DFT results

yellow thallium iodide
functional: LDA
unit cell volume: 276.5 Å³
number of formula units Z: 4

Ta5WC4 (space group No. 160)
functional: GGA-PBE
unit cell volume (hexagonal axes): 380.4 Å³
number of atoms in the cell: 30

HfRhZn (space group No. 62)
functional: r2SCAN+rVV10
volume of the unit cell: 195.6 Å³
number of formula units Z: 4
volume per atom: 16.30 Å³

MnFe2Pt2Ni (space group No. 123)
functional: r²SCAN
remark: not the ground state
unit cell volume (Z = 1): 80.66 Å³

GeSb2Te4 (GST124) (space group No. 166)
functional: PET-OMAD-S (machine-learned potential)
cell volume V (hexagonal axes): 604.2 Å³
number of formula units Z: 3

Zn2HfGeO6 (space group No. 146)
functional: GGA-PBE
unit cell volume (hexagonal axes): 325.9 Å³
number of atoms in the cell: 30

NiCu3 (space group No. 47)
functional: AM05
unit cell volume: 43.70 Å³
number of atoms in the cell: 4

BiMn(AsO4)2 (space group I-4m2)
functional: r2SCAN+U
unit-cell volume (Z = 2): 305.0 Å³
volume per atom: 12.71 Å³

PbZr2SnSe2S4 (space group No. 31)
functional: r2SCAN+rVV10
cell volume V (20 atoms): 495.6 Å³

Cu2GaBSe4 (space group I-4)
functional: HSEsol
conventional cell volume (16 atoms): 301.9 Å³

T′-Nd2CuO4 (space group I4/mmm)
functional: SCAN
unit-cell volume: 189.6 Å³
number of formula units Z: 2
volume per atom: 13.54 Å³

Ta3NbNi2 (space group No. 42)
functional: MACE-MPA-0 (machine-learned potential)
cell volume V: 379.8 Å³
number of formula units Z: 4

TiMoCo6 (space group No. 225)
functional: LDA
unit-cell volume: 344.1 Å³
number of atoms in the cell: 32
volume per atom: 10.75 Å³

Mg2ZnCd2HgTe6 (space group No. 8)
functional: r²SCAN
cell volume V (24 atoms): 807.7 Å³

NbWCN (space group No. 25)
functional: GGA-PBE
volume of the conventional unit cell: 43.01 Å³
number of formula units Z: 1

Ca5Ir3S9O3 (space group No. 189)
functional: SevenNet-l3i5 (machine-learned potential)
unit cell volume (20 atoms): 404.9 Å³

infinite-layer SrCuO2 (space group No. 123)
functional: N12
unit cell volume: 52.03 Å³
number of formula units Z: 1
volume per atom: 13.01 Å³

InSb2Se4Br (space group No. 12)
functional: r2SCANh
cell volume V: 918.7 Å³
number of formula units Z: 4
volume per atom: 28.71 Å³

AlN (aluminum nitride) (space group No. 225)
functional: GGA-PBE
cell volume V: 67.38 Å³
number of atoms in the cell: 8
volume per atom: 8.422 Å³

GaAlP2 (space group No. 11)
functional: GGA-PBEsol
unit cell volume: 164.5 Å³
number of formula units Z: 2

Ti4V7WO28 (space group No. 146)
functional: r²SCAN
volume of the conventional unit cell (hexagonal axes): 1904 Å³
number of atoms in the cell: 120
volume per atom: 15.87 Å³

Cs6Ga13Al4Si4As13 (space group F-43m)
functional: r2SCAN+rVV10
conventional cell volume (Z = 4): 3859 Å³

ScHf2Zr4 (space group No. 166)
functional: GGA-PBEsol
unit-cell volume (hexagonal axes, 21 atoms): 469.5 Å³

PtTe (space group No. 166)
functional: OFR2
volume of the unit cell (hexagonal axes, 12 atoms): 274.3 Å³
volume per atom: 22.86 Å³